Calculated properties

r2SCAN predicts that monoclinic O₅Pr₄Se (Cm, No. 8) has a conventional cell volume of 372.2 Å³ and a number of atoms in the cell of 20. r2SCAN+U predicts that orthorhombic Ge₇O₂₀V₃ (Cmmm, No. 65) has a conventional cell volume of 567.6 Å³, a number of formula units Z of 2 and a volume per atom of 9.460 Å³. PET-OMat-S (machine-learned potential) predicts that monoclinic C₄Cr₄HfV (C2/m, No. 12) has a conventional cell volume (Z = 2) of 208.1 Å³. optPBE-vdW gives tetragonal Cd₃Se₄Sn (I4̄2m, No. 121) a conventional cell volume (Z = 2) of 517.7 Å³.